DFT results

EuRhSi (P4/nmm) by DFT-PBE → total spin moment 0.00 μB/formula unit
PdBi3 (Pnma, No. 62) by r2SCAN+rVV10 → net magnetic moment per f.u. 0.00 Bohr magnetons
Ti4IrCo6Ge6 (Im-3m, No. 229) by DFT-PBE → total magnetic moment 0.00 μB/formula unit
Zr2PSe2 (R-3m, No. 166) by vdW-DF-cx → total spin moment 0.00 μB per formula unit
SrMg24Zn4Ni3O32 (I4/mmm, No. 139) by r2SCAN+U (remark: the magnetic order is undecided) → total spin moment 2.00 μB/formula unit
TiNb2O3 (P4/mmm, No. 123) by DFT (r2SCAN) → magnetic moment 0.00 μB per formula unit
LiBa (Cmcm, No. 63) by DFT-PBE → magnetic moment 0.00 μB per formula unit
Na3AgAu2Bi2 (C2/m, No. 12) by r2SCAN+rVV10 → total spin moment per formula unit 0.00 μB
BaEuZnTe3 (Cmcm) by r2SCAN+rVV10 → total spin moment per formula unit 7.00 μB
BiVSe4 (Cmmm, No. 65) by DFT-PBEsol (remark: another spin order may be lower) → magnetic moment per formula unit 0.66 μB
Rh8Hg3Zn2Sn3 (Pm-3m) by DFT (r2SCAN) → total spin moment 0.00 μB/formula unit
GdPtAl2 (Cmcm, No. 63) by DFT (r2SCAN) (remark: the magnetic order is undecided) → net magnetic moment 0.00 μB per formula unit
BaCdPF (P6_3mc, No. 186) by DFT (r2SCAN) → total spin moment 0.00 μB/formula unit
AcPtSn (I4_1md, No. 109) by r2SCAN+rVV10 → net moment 0.00 μB/formula unit
CrInF6 (R-3, No. 148) by WC → magnetic moment 3.00 μB/formula unit
SrInRuO5 (Pna21) by DFT (r2SCAN) → magnetic moment 0.00 μB/formula unit
Cu2TiF6 (P-31m) by r2SCAN+rVV10 → total spin moment per formula unit 0.00 μB
Na2Al2Si3C5 (R3m, No. 160) by hybrid DFT (HSE06) → total spin moment per formula unit 0.00 μB
Ti6CuZn5 (Cmmm) by DFT (r2SCAN) → magnetic moment 0.00 μB per formula unit
AgAl2AsSe2 (I-4m2, No. 119) by r2SCAN+rVV10 → net magnetisation 0.00 μB per formula unit
UFeSn (P-62m, No. 189) by DFT-PBEsol (remark: doubtful; another spin order may be lower) → total spin moment per formula unit 1.13 μB
GdNi2Ga (Pmma) by DFT (r2SCAN) (remark: the magnetic order is undecided) → net magnetic moment per f.u. 0.00 Bohr magnetons
KTlPbO2 (C2/m, No. 12) by r2SCAN+rVV10 → total magnetic moment 0.00 μB/formula unit
LiNbO3-type manganese(II) titanate by PBEsol+U (remark: not the ground state) → net moment 5.0 μB/formula unit
Sr2Hf3O8 (C2/m, No. 12) by B3LYP → total magnetic moment 0.00 μB per formula unit
CoPtB (Fdd2, No. 43) by DFT (r2SCAN) → magnetic moment 0.8 μB/formula unit
NdY3S6 (P21/m) by r2SCAN+rVV10 (remark: 4f moments left out) → total magnetic moment 0.00 μB per formula unit
Gd3CuO6 (P-1) by DFT (r2SCAN) → magnetic moment 0.00 μB per formula unit
Ti3TaC4 (R-3m, No. 166) by DFT (r2SCAN) → total magnetic moment 0.00 μB/formula unit
skutterudite EuOs4Sb12 by LAK → net magnetic moment 5.05 μB per formula unit
manganese aluminium boride MAB phase by PBEsol+SOC (remark: other calculations of this phase find no net moment) → net moment per formula unit 0.78 μB
Rb2NaCeCl6 (Fm-3m, No. 225) by r2SCAN+U → total spin moment 1.0 μB/formula unit